First-principles data

Pd3Cu [Pm-3m] | r2SCAN+rVV10 | unit cell volume 55.70 Å³ | number of atoms in the cell 4 | volume per atom 13.93 Å³
Bi2Sr2Ba [No. 164] | r2SCAN | volume of the unit cell 224.1 Å³ | number of formula units Z 1 | volume per atom 44.82 Å³